According to r2SCAN+rVV10, CuBiOI2 (P4/nmm) has a cell volume V of 251.1 Å³ and a number of atoms in the cell of 10. According to HSE06, CuBa2LiSb2 (P-6m2) has a conventional cell volume (6 atoms) of 182.5 Å³. According to PET-OMAD-S (machine-learned potential), CaC2 (I4/mmm) has a volume of the unit cell (6 atoms) of 92.45 Å³. At the PET-MAD-S 1.6 (machine-learned potential) level, B5N3PAs (Imm2) shows a unit cell volume of 165.3 Å³ and a number of formula units Z of 2.